DFT results

Calculations on HgSbAs in R3m with HSE06, intrinsic part, bands filled at 300 K yield a spin Hall conductivity in HSE06 of 49 ħ/e S/cm and a spin Hall conductivity in HSE06 with the spin along its own flow of 42 ħ/e S/cm.